Calculated properties

vdW-DF-cx run on PbAc2I2 (P-3m1) finished: total spin moment = 0.00 μB/formula unit
r²SCAN+D4 run on SbPO4 (I41) finished: magnetic moment = 0.00 μB/formula unit
hybrid DFT (HSE06) run on Co3Si (Fm-3m, No. 225) finished: net moment per formula unit = 4.49 μB
DFT (r2SCAN) run on Mn12Fe17 (I-43m, No. 217) finished: magnetic moment = 45.80 μB/formula unit
hybrid DFT (HSE06) run on LaTi2AlO6 (Pmn2_1, No. 31) (remark: another spin order may be lower) finished: M_tot per f.u. = 2.0 Bohr magnetons
DFT (r2SCAN) run on RuB4 (ruthenium tetraboride) (Pmmn, No. 59) finished: net moment per formula unit = 0.00 μB
DFT (PBE) run on MnFe4Co2Ni3 (P4mm) (remark: another spin order may be lower) finished: net magnetic moment = 14.57 μB per formula unit
DFT (PBEsol) run on VTaO4 (I41md) finished: magnetic moment = 2.00 μB per formula unit
r²SCAN+rVV10 run on Zr2TiS3Cl3 (Pmmn, No. 59) finished: magnetic moment per formula unit = 0.00 μB
r²SCAN+U+rVV10 run on LaFeSnO5 (P21/c) finished: magnetic moment per formula unit = 0.00 μB
r²SCANh run on AgAl3As2Te2 (P-4m2, No. 115) finished: M_tot per f.u. = 0.00 Bohr magnetons
PBEsol+U run on ZnNi2O4 (Fd-3m, No. 227) finished: magnetic moment = 2.00 μB/formula unit
r²SCAN+rVV10 run on LaCr3As3 (P4/nmm, No. 129) (remark: the magnetic order is undecided) finished: magnetic moment = 0.00 μB/formula unit
DFT (r2SCAN) run on Cs2TlGaO4 (I-4, No. 82) finished: total spin moment = 0.00 μB per formula unit
r²SCAN+rVV10 run on LiAgAl2S4 (I-4, No. 82) finished: magnetic moment per formula unit = 0.00 μB
DFT (r2SCAN) run on Zr2AsN (R-3m, No. 166) finished: total magnetic moment per formula unit = 0.00 μB
DFT (PBEsol) run on Ti2AuIn (I4/mmm) finished: net moment = 0.00 μB/formula unit
WC run on MgMnS2 (Cm, No. 8) (remark: not the ground state) finished: net moment per formula unit = 5.0 μB
DFT (r2SCAN) run on ThCu4Zn (F-43m, No. 216) finished: total magnetic moment = 0.00 μB/formula unit
DFT (r2SCAN) run on CuUO4 (copper uranate) (P2_1/c, No. 14) finished: magnetic moment per formula unit = 0.00 μB
DFT (r2SCAN) run on TbMnO3 (terbium manganite) (Pnma, No. 62) (remark: 4f moments left out) finished: total magnetic moment = 0.00 μB per formula unit
DFT (r2SCAN) run on InGeSbO6 (P312, No. 149) finished: total spin moment = 0.00 μB/formula unit
TASK run on C14H24CoN2O15P4 (C2/c, No. 15) (remark: another spin order may be lower) finished: total magnetic moment per formula unit = 3.0 μB
DFT (LDA) run on FeS (iron(II) sulfide) (I-4m2, No. 119) finished: magnetic moment = 0.00 μB per formula unit
DFT (r2SCAN) run on HfVCo (Cmcm, No. 63) finished: net magnetic moment = 0.00 μB per formula unit
DFT (r2SCAN) run on YFe2Co5B2 (Cmmm, No. 65) (remark: the magnetic order is undecided) finished: net magnetic moment = 0.00 μB/formula unit
DFT (r2SCAN) run on CaGdAgF6 (P-6) (remark: the magnetic order is undecided) finished: magnetic moment = 0.00 μB/formula unit
HISS run on CuBi2MnO6 (C2/m, No. 12) (remark: not the ground state) finished: magnetic moment = 4.0 μB per formula unit
DFT (r2SCAN) run on Si19C20 (P31m, No. 157) finished: magnetic moment = 0.00 μB per formula unit
r²SCAN+rVV10 run on Re2O5(SO4)2 (Pba2, No. 32) finished: magnetic moment = 0.00 μB per formula unit
DFT (r2SCAN) run on Mg3ZnSe4 (P-43m) finished: total spin moment = 0.00 μB/formula unit
DFT (r2SCAN) run on La2ReOs3 (P6_3/mmc, No. 194) finished: net moment per formula unit = 0.00 μB